Calculated properties

| Formula | Space group | Method | Result |
|---|---|---|---|
| Sr2CdBr6 | R-3m | r2SCAN meta-GGA | volume of the conventional unit cell (hexagonal axes) 960.7 Å³; number of formula units Z 3; volume per atom 35.58 Å³ |
| orthorhombic potassium sodium bismuth fluoride (KNa<sub>2</sub>BiF<sub>6</sub>) | Pmn2<sub>1</sub> | r2SCAN meta-GGA | volume of the conventional unit cell 274.2 Å³; number of formula units Z 2; volume per atom 13.71 Å³ |
| cubic intermetallic YScZnIn | F-43m | r2SCAN meta-GGA | volume of the conventional unit cell (16 atoms) 361.8 Å³ |
| trigonal Ga<sub>2</sub>Al<sub>4</sub>N<sub>5</sub>P | P3m1 | DFT (PBEsol) | volume of the conventional unit cell 144.6 Å³; number of formula units Z 1 |
| RuZrTaN2 | R3m | PET-OMat-S (machine-learned potential) | volume of the conventional unit cell (hexagonal axes, 15 atoms) 187.2 Å³ |
| hexagonal sodium strontium antimonide (NaSrSb) | P6<sub>3</sub>/mmc | TPSSh | volume of the conventional unit cell 192.8 Å³; number of atoms in the cell 6 |
| Y2Cu2Te | P-6m2 | MACE-MPA-0 (machine-learned potential) | volume of the conventional unit cell (Z = 1) 117.8 Å³ |
| hexagonal intermetallic BaPdAg | P6<sub>3</sub>/mmc | r2SCAN meta-GGA | volume of the conventional unit cell (6 atoms) 166.6 Å³ |